DFT (r2SCAN) predicts that SrAu2Al2 in P4/nmm has a unit cell volume of 212.2 Å³ and a number of formula units Z of 2. DFT (r2SCAN) predicts that MgAu4Sn in F-43m has a unit cell volume of 476.2 Å³ and a number of formula units Z of 4.